formula  space group  method  unit cell volume (12 atoms) [Å³]  volume per atom [Å³]
Rh₂As₂SeS  P2₁  HSE  200.7  16.72